monoclinic V₂Al₃ [No. 12] by r2SCAN -> cohesive energy (E_coh) 4.30 eV per atom, DOS(EF) 0.32 per eV per atom, unenhanced Sommerfeld coefficient γ 3.80 mJ/(mol K²), mass per unit volume 4.24 g/cc
tetragonal V₂PtGe [No. 123] by r2SCAN -> cohesive energy (E_coh) 5.23 eV per atom, DOS(EF) 0.48 per eV per atom, unenhanced Sommerfeld coefficient γ 4.52 mJ/(mol K²), mass per unit volume 10.71 g/cc, ΔEf with SOC -0.494 eV per atom
orthorhombic NiPd [No. 51] by r2SCAN -> cohesive energy (E_coh) 4.32 eV per atom, DOS(EF) 1.01 per eV per atom, unenhanced Sommerfeld coefficient γ 4.78 mJ/(mol K²), mass per unit volume 10.53 g/cc
Y6PdTe2 [Pnma] by r2SCAN+rVV10 -> cohesive energy (E_coh) 4.88 eV per atom, DOS(EF) 0.64 per eV per atom, unenhanced Sommerfeld coefficient γ 13.50 mJ/(mol K²), mass per unit volume 5.86 g/cc, ΔEf with SOC -0.928 eV per atom
Mg2HfPt3 [P-3m1] by r2SCAN -> cohesive energy (E_coh) 5.47 eV per atom, DOS(EF) 0.43 per eV per atom, unenhanced Sommerfeld coefficient γ 6.12 mJ/(mol K²), mass per unit volume 13.51 g/cc, ΔEf with SOC -0.967 eV per atom
orthorhombic In₅Sb [No. 38] by r2SCAN -> cohesive energy (E_coh) 2.42 eV per atom, DOS(EF) 0.37 per eV per atom, unenhanced Sommerfeld coefficient γ 5.22 mJ/(mol K²), mass per unit volume 7.02 g/cc, ΔEf with SOC 0.000 eV per atom
monoclinic BaIn₁₁Ga [No. 12] by r2SCAN -> cohesive energy (E_coh) 2.54 eV per atom, DOS(EF) 0.44 per eV per atom, unenhanced Sommerfeld coefficient γ 13.5 mJ/(mol K²), mass per unit volume 6.82 g/cc
monoclinic Mn₃Am₂Sb₄S₁₂ [No. 12] by r2SCAN -> cohesive energy (E_coh) 3.78 eV per atom, DOS(EF) 0.43 per eV per atom, unenhanced Sommerfeld coefficient γ 21.4 mJ/(mol K²), mass per unit volume 5.46 g/cc, ΔEf with SOC -0.928 eV per atom
V3W3Al2 [Pmm2] by r2SCAN -> cohesive energy (E_coh) 5.79 eV per atom, DOS(EF) 0.83 per eV per atom, unenhanced Sommerfeld coefficient γ 15.60 mJ/(mol K²), mass per unit volume 10.82 g/cc, ΔEf with SOC -0.143 eV per atom
orthorhombic RbPtUS₃ [No. 63] by r2SCAN -> cohesive energy (E_coh) 4.85 eV per atom, DOS(EF) 0.43 per eV per atom, unenhanced Sommerfeld coefficient γ 6.06 mJ/(mol K²), mass per unit volume 6.87 g/cc, ΔEf with SOC -1.391 eV per atom
Ra2EuMoO6 [Fm-3m] by r2SCAN -> cohesive energy (E_coh) 5.65 eV per atom, DOS(EF) 0.34 per eV per atom, unenhanced Sommerfeld coefficient γ 7.9 mJ/(mol K²), mass per unit volume 8.31 g/cc, ΔEf with SOC -2.871 eV per atom
monoclinic Na₂AgNpSe₄ [No. 10] by r2SCAN -> cohesive energy (E_coh) 3.59 eV per atom, DOS(EF) 0.35 per eV per atom, unenhanced Sommerfeld coefficient γ 6.64 mJ/(mol K²), mass per unit volume 5.95 g/cc, ΔEf with SOC -1.152 eV per atom
tetragonal BaIn₁₁ [No. 141] by r2SCAN -> cohesive energy (E_coh) 2.53 eV per atom, DOS(EF) 0.44 per eV per atom, unenhanced Sommerfeld coefficient γ 12.4 mJ/(mol K²), mass per unit volume 6.78 g/cc
cubic Co₂₈Al [No. 217] by r2SCAN -> cohesive energy (E_coh) 4.68 eV per atom, DOS(EF) 0.62 per eV per atom, unenhanced Sommerfeld coefficient γ 42.0 mJ/(mol K²), mass per unit volume 8.79 g/cc
B2 UBi by r2SCAN+rVV10 -> cohesive energy (E_coh) 4.53 eV per atom, DOS(EF) 0.40 per eV per atom, unenhanced Sommerfeld coefficient γ 1.86 mJ/(mol K²), mass per unit volume 13.25 g/cc, ΔEf with SOC -0.247 eV per atom [experiment: UBi (Fm-3m): formation enthalpy = -73.6 kJ/mol (298 K); UBi (tetragonal): density = 13.6 g/cm³]
monoclinic Na₃LiU₂Se₆ [No. 12] by r2SCAN+rVV10 -> cohesive energy (E_coh) 4.29 eV per atom, DOS(EF) 0.19 per eV per atom, unenhanced Sommerfeld coefficient γ 5.3 mJ/(mol K²), mass per unit volume 5.67 g/cc, ΔEf with SOC -1.525 eV per atom